Computed values

crystal, symmetry, method, remark, result
Mn2Si2Sm, "I4/mmm, no. 139", r2SCAN, 4f moments left out, largest atomic moment 3.37 μB; magnetisation 0.00 T; size of the spin polarisation at Fermi level 0.00 %; lead of parallel spins over the best other order -72 meV per magnetic atom
Li9Mn10O20, P-1, r2SCAN+U, -, largest atomic moment 3.30 μB; magnetisation 0.00 T; lead of parallel spins over the best other order -50 meV per magnetic atom
FeLa2Te4, "P-1, no. 2", r2SCAN+rVV10, -, largest atomic moment 2.80 μB; magnetisation 0.00 T; size of the spin polarisation at Fermi level 0.00 %; lead of parallel spins over the best other order -34 meV per magnetic atom
F2Li2O4PV, "Pnma, no. 62", HSE06, the magnetic order is undecided, largest atomic moment 1.53 μB; magnetisation 0.22 T; lead of parallel spins over the best other order 0.0 meV per magnetic atom